At the r2SCAN meta-GGA level, AlMnPtRu (space group F-43m) shows a single-crystal elastic constant C11 of 314 GPa, a single-crystal elastic constant C12 of 152 GPa and a single-crystal elastic constant C44 of 130 GPa.
According to r²SCAN+rVV10, C$_5$H$_7$O$_2$Tl (space group Iba2) has a single-crystal elastic constant C44 of 0.0 GPa, a single-crystal elastic constant C55 of 19.3 GPa and a single-crystal elastic constant C66 of 8.0 GPa.
At the r2SCAN meta-GGA level, O$_7$SrTa$_2$Tl$_2$ (space group I4/mmm) (remark: elastically unstable) shows a single-crystal elastic constant C11 of 289 GPa, a single-crystal elastic constant C12 of 50.8 GPa, a single-crystal elastic constant C13 of 41.3 GPa, a single-crystal elastic constant C33 of 63.0 GPa, a single-crystal elastic constant C44 of -12.3 GPa and a single-crystal elastic constant C66 of 72.2 GPa.
According to r2SCAN meta-GGA, Pt$_2$Sc$_3$Si$_4$ (space group C2/m) has a single-crystal elastic constant C44 of 54.9 GPa, a single-crystal elastic constant C55 of 76.9 GPa, a single-crystal elastic constant C66 of 73.5 GPa, a single-crystal elastic constant C15 of -24.1 GPa, a single-crystal elastic constant C25 of -25.2 GPa and a single-crystal elastic constant C35 of -38.6 GPa.
At the r²SCAN+U+rVV10 and HSE06 level, Mn$_2$SiO$_3$(OH)$_2$·H$_2$O (space group Pca2$_1$) shows a single-crystal elastic constant C44 of 19.5 GPa, a single-crystal elastic constant C55 of 55.6 GPa and a single-crystal elastic constant C66 of 17.2 GPa.
At the r2SCAN meta-GGA level, Ba$_2$La$_2$O$_{13}$Si$_4$ (space group P-1) shows a single-crystal elastic constant C45 of 0.6 GPa, a single-crystal elastic constant C46 of -0.5 GPa and a single-crystal elastic constant C56 of 5.7 GPa.
At the r2SCAN meta-GGA level, Mn$_2$S$_4$Zr (space group P4$_1$22) shows a single-crystal elastic constant C11 of 109 GPa, a single-crystal elastic constant C12 of 42.3 GPa, a single-crystal elastic constant C13 of 58.8 GPa, a single-crystal elastic constant C33 of 92.6 GPa, a single-crystal elastic constant C44 of 34.8 GPa and a single-crystal elastic constant C66 of 17.5 GPa.
At the r²SCAN+rVV10 level, BaSn4Sb2 (space group R-3m) shows a single-crystal elastic constant C11 of 51.0 GPa, a single-crystal elastic constant C12 of 37.8 GPa, a single-crystal elastic constant C13 of 27.9 GPa, a single-crystal elastic constant C44 of 20.5 GPa and a single-crystal elastic constant C14 of 6.3 GPa.